## CuGeI2 (P-3m1)
r2SCAN+rVV10 results
net magnetization: 0.00 Bohr magnetons per atom